Simulation summary

r²SCAN predicts that tetragonal TiO<sub>2</sub> (space group I4/mmm) has a magnetic moment of 0.00 μB per formula unit.

PBE predicts that tetragonal Mn<sub>4</sub>Ni<sub>4</sub>P<sub>7</sub> (space group I4/mmm) (remark: another spin order may be lower) has a magnetic moment of 8.68 μB per formula unit.